Simulation summary

RhPt8Ga6 (R-3) by r²SCAN -> ρλ figure of merit along the worst transport axis 15.5 ×10⁻¹⁶ Ω m²
TaNb2Ru (No. 123) by r²SCAN -> 5d orbital population per Ta atom (occupied states) 4.0, E_F-referenced center of mass of the occupied Ta 5d partial DOS -2.02 eV, 4d orbital population per Nb atom (occupied states) 4.2, E_F-referenced center of mass of the occupied Nb 4d partial DOS -2.42 eV, 4d orbital population per Ru atom (occupied states) 7.2, E_F-referenced center of mass of the occupied Ru 4d partial DOS -2.95 eV
K3AlAs2 (No. 2) by r²SCAN+rVV10 -> modulus of rigidity 9.6 GPa, Young's modulus (Y) 24.7 GPa, Poisson's coefficient ν 0.29, volumetric mass density 2.64 g/cm³, bulk modulus 19.3 GPa, universal anisotropy index A^U 0.95
BiCuP2Te6 (No. 148), gap: HSE06, wavelength: 589, thickness: 500 by r²SCAN+rVV10 with independent particles and HSE06's gap, where absorption reaches 1 per μm (remark: by direct transitions alone, 0.28 eV above the indirect gap) -> optical absorption edge taken at α = 1 μm⁻¹ 1.44 eV
Ta2Au (No. 69) by r²SCAN -> CIELAB lightness 79, CIELAB a* 1, CIELAB yellow-blue coordinate b* 4, C* 4
HfVTe4 (No. 10) by r²SCAN+rVV10 -> 5d orbital population per Hf atom (occupied states) 2.9, 3d orbital population per V atom (occupied states) 3.8, E_F-referenced center of mass of the occupied V 3d partial DOS -1.59 eV, 5s orbital population per Te atom (occupied states) 1.8, E_F-referenced center of mass of the occupied Te 5s partial DOS -10.98 eV, 5p orbital population per Te atom (occupied states) 4.3
ZnGaPS (R3m) by HSE06 with spin-orbit coupling where it matters, at 300 K -> n-type DOS effective mass m_d* at the HSE06 level 0.81 mₑ
film of YZn (100) on fcc Co (100), fit 3 by r²SCAN+rVV10 -> work of interfacial separation 3.64 J/m2, closest atomic contact across the interface 2.42 Å, contact potential difference -0.194 eV